First-principles data

Compound; Space group; System; experimental value; Theory; Remark; Result
LaGeS3; P21/c; (1 0 -2) slab, outermost layer S, subsurface La, from the bulk band edges; -; HSE06; -; surface EA 2.7 eV
MgCdSSe; Pmn21; (1 0 0) slab, slab thickness = 4.2 Å; -; r2SCAN+rVV10; -; surface EA 3.3 eV
TlNdP2S7; P21/c; (010) surface, ending in S over TlS, from the bulk band edges; -; r2SCAN+rVV10; 4f levels left out; surface EA 3.3 eV
indium(III) telluride; Imm2; (0 1 0) slab, outermost layer In, subsurface Te, from the bulk band edges; -; HSE06; -; surface EA 4.5 eV
TaMoReSe6; -; atomically thin sheet; -; r2SCAN; -; EA 4.3 eV
La3GaOS5; Pnma; (0 0 1) slab, outermost layer GaS, subsurface S and La, from the bulk band edges; -; HSE06; -; surface EA 5.0 eV
half-Heusler DyPtSb; -; (1 0 0) slab, outermost layer Pt, subsurface DySb, from the bulk band edges; -; HSE06; 4f levels left out; surface EA 3.5 eV
SrCuBiS3; P21/m; (010) surface, 5.9 Å film; -; vdW-DF2; -; surface EA 4.1 eV
Sr2P2O7; Pnma; (100) surface, ending in O (out of SrO) over P, 2 O, O, Sr (out of SrO), 2 O, Sr, PO, PO, Sr, 2 O and SrO, from the bulk band edges; -; HSE06; -; surface EA 2.2 eV
Rb2NaMnF6; I4/mmm; (100) surface, 8.8 Å film; -; r2SCAN; -; surface EA 4.4 eV
chalcopyrite cadmium germanium phosphide; I-42d; (1 1 0) slab, outermost layer P, subsurface CdGe, from the bulk band edges; CdGeP2 (chalcopyrite, I-42d): surface electron affinity = 3.98 eV; HSE06; -; surface EA 3.9 eV
AgInO(SO4); C2/c; (1 1 0) slab, outermost layer O, subsurface AgOS, from the bulk band edges; -; r2SCAN; -; surface EA 5.1 eV